Calculated properties

SevenNet-l3i5 (machine-learned potential) run on BaVCoP2 (I-4m2) finished: cell volume (10 atoms) = 194.5 Å³